Simulation summary

Calculations on ZrRhAl2 in P4/mmm with SCAN yield a cell volume of 65.01 Å³, a number of formula units Z of 1 and a volume per atom of 16.25 Å³.
With PBEsol, we obtain for SrInSn in #186 a cell volume of 174.8 Å³, a number of formula units Z of 2 and a volume per atom of 29.14 Å³.
Calculations on YSc3O6 in #31 with HSE06 yield a cell volume (20 atoms) of 221.2 Å³ and a volume per atom of 11.06 Å³.
Calculations on SiO2 (silicon dioxide) in #180 with LDA yield a cell volume (Z = 3) of 123.7 Å³.
Calculations on AgCuHgGeTe4 in #82 with r2SCAN yield a cell volume of 486.6 Å³, a number of atoms in the cell of 16 and a volume per atom of 30.41 Å³.
With PBEsol, we obtain for CaIn2O4 (calcium indate) in #63 a cell volume (Z = 4) of 352.3 Å³.
Calculations on ZnIn2Te4 in P-42m with r2SCAN+rVV10 yield a cell volume (Z = 1) of 234.3 Å³.
Calculations on Mg3Zn4O7 in #160 with r2SCAN yield a cell volume (hexagonal axes) of 496.3 Å³ and a number of atoms in the cell of 42.
With rev-vdW-DF2, we obtain for Ti2AlC in R3m a cell volume (hexagonal axes) of 167.0 Å³ and a number of atoms in the cell of 12.
With r2SCAN+U, we obtain for CaNi(SeO4)2 in R-3 a cell volume (hexagonal axes, 36 atoms) of 433.4 Å³.
Calculations on Mg2AsI in #160 with PBE+D3(BJ) yield a cell volume (hexagonal axes) of 367.8 Å³, a number of formula units Z of 3 and a volume per atom of 30.65 Å³.
With PBEsol, we obtain for ZnTi3N2 in #194 a cell volume of 139.7 Å³, a number of formula units Z of 2 and a volume per atom of 11.64 Å³.
Calculations on Mo4CoP in #97 with PET-OMat-S (machine-learned potential) yield a cell volume (12 atoms) of 168.2 Å³.
Calculations on Mg4Cd8Zn4Te15Se in #1 with HSEsol yield a cell volume of 1014 Å³ and a number of formula units Z of 1.
Calculations on TiGe in F-43m with revTPSS yield a cell volume of 194.0 Å³ and a number of atoms in the cell of 8.
With r2SCAN, we obtain for CrNi4Zn3 in #123 a cell volume (Z = 1) of 92.96 Å³.
With PBEsol, we obtain for Ag3AsS4 (silver thioarsenate) in #31 a cell volume of 347.7 Å³ and a number of atoms in the cell of 16.
Calculations on Sn2Te3Se in #8 with PBE+D3(BJ) yield a cell volume (12 atoms) of 343.9 Å³.
With r2SCAN, we obtain for NaEuGaS3 in #12 a cell volume of 573.1 Å³ and a number of formula units Z of 4.
Calculations on Ca2ScIn3O8 in #8 with HSE06 yield a cell volume (Z = 2) of 347.7 Å³.
Calculations on Ta2Nb2VMoN6 in #174 with SevenNet-0 (machine-learned potential) yield a cell volume (Z = 1) of 135.9 Å³.
With PBE, we obtain for LaYO3 (lanthanum yttrium oxide) in #156 a cell volume of 76.63 Å³ and a number of formula units Z of 1.
Calculations on Ca2Pd4Zn13 in #160 with r2SCAN yield a cell volume (hexagonal axes, 57 atoms) of 899.5 Å³.
Calculations on Fe7Co in #225 with PBEsol (remark: doubtful) yield a cell volume of 321.1 Å³ and a number of atoms in the cell of 32.